Calculated properties

## Na3LiAt4 [Cmmm]
r2SCAN+rVV10 results
electron effective mass m*: 0.21 m0

## Mg2CdZnTe4 (magnesium cadmium zinc telluride) [I-42m], under biaxial strain of +2% in the (001) plane, other dimensions fixed
DFT-r2SCAN results
electron effective mass m*: 0.15 m0